{"compound": "Sc3IrO6", "space_group": "R-3", "method": "Meep, on r²SCAN with the gap of HSE06", "wire-grid polarizer extinction ratio at 248 nm [dB]": 6.8, "WGP transmission T (λ = 248 nm) [%]": 78}